Computed values

diarsenic triselenide (C2/m, monoclinic), neutral As vacancy (VAs), 4i site at (0.12, 0, 0.43), As-rich conditions | r2SCAN+rVV10 | formation energy E_f: 1.56 eV
Cs₂O₆PdPt₃ (R3̄m, rhombohedral) | r²SCAN | oxygen 2p occupation number per atom: 4.9 | occupied O 2p band centre relative to the VBM: -5.03 eV
Sc2Te1.875Se1.125 (Fddd), random alloy | HSE | computed E_g^SOC: 0.54 eV | computed band-gap bowing: 0.44 eV
MgPd₃Sb (P2/m, monoclinic) | r²SCAN | EFG V_zz (Mg): 0.76 ×10²¹ V/m² | EFG asymmetry parameter η at the Mg site: 0.00 | magnitude of the Mg quadrupole coupling constant: 3.65 MHz | maximum magnesium nuclear quadrupole resonance (NQR) frequency: 1.09 MHz | EFG V_zz (Sb): 13.8 ×10²¹ V/m² | EFG asymmetry parameter η at the Sb site: 0.75
F₉N₂Rb₃ (P321, trigonal) | r2SCAN+rVV10 | B/G: 2.83 | longitudinal wave velocity: 2.11 km s⁻¹ | sound velocity v_T (shear mode): 1.03 km s⁻¹ | Debye velocity: 1.16 km s⁻¹ | Debye temperature θ_D: 126 K | minimum lattice thermal conductivity κ_min: 0.31 W/(m·K)
C₁₅H₁₀MnO₇ (C2/c, monoclinic) | r2SCAN+rVV10 shifted to the HSE06 gap | refractive index n for 589 nm light polarised normal to (001): 1.55 | b-axis refractive index at 589 nm: 1.96 | refractive index for 589 nm light polarised parallel to the a-axis: 2.24
Ba₃F₁₀Nb (Cmcm, orthorhombic) | r2SCAN and HSE06 | static dielectric constant ε_0: 9.6
a-Hf₀.₃₆Si₀.₂₆Nb₀.₂₃Y₀.₁₅O₂.₀₄ | r2SCAN+rVV10 (remark: a learned potential made the glass) | average Z*(Hf): 4.92 e | average Z*(Nb): 5.45 e | average Z*(O): -2.24 e | average Z*(Si): 3.56 e | average Z*(Y): 3.99 e
Ir₄MnSi₃Y₂ (P4̄m2, tetragonal) | r²SCAN | yttrium 4d occupation number per atom: 2.0 | occupied Y 4d band centre relative to E_F: -2.99 eV | manganese 3d occupation number per atom: 5.6 | occupied Mn 3d band centre relative to E_F: -2.84 eV | iridium 5d occupation number per atom: 8.1 | occupied Ir 5d band centre relative to E_F: -3.41 eV
Ga₃InLa₂Rh₄ (P4̄m2, tetragonal) | r²SCAN (remark: metallic, and in good metals electrons carry most of the heat) | B/G: 4.06 | longitudinal wave velocity: 4.32 km s⁻¹ | sound velocity v_T (shear mode): 1.86 km s⁻¹ | Debye velocity: 2.10 km s⁻¹ | Debye temperature θ_D: 232 K | minimum lattice thermal conductivity κ_min: 0.62 W/(m·K)
LaMg5P4 (P-3m1) | r²SCAN | ω_p: 2.60 eV | Fermi velocity v_F (rms): 6.08 ×10⁵ m/s | interconnect figure of merit ρλ: 44.3 ×10⁻¹⁶ Ω m² | plasma frequency along the direction where it is lowest: 0.25 eV | largest principal plasma frequency: 3.18 eV | product of bulk resistivity and mean free path (ρ_0λ) along the optimal axis: 29.6 ×10⁻¹⁶ Ω m²
BaGa₂O₈Si₂ (C2/c, monoclinic), O vacancy (VO), 8f site at (0.25, 0.12, 0.0), most favorable growth conditions for the defect | r2SCAN with HSE06 band edges (remark: further charges may be stable) | ΔH_f (E_F = E_VBM + E_g/2): 1.45 eV